According to the RPA on parting layers (on PBEsol's orbitals, with r²SCAN+rVV10's spacing and relaxation), calcium triflate (R3̄, no. 148) has an exfoliation energy in the random phase approximation of 4.3 meV Å⁻².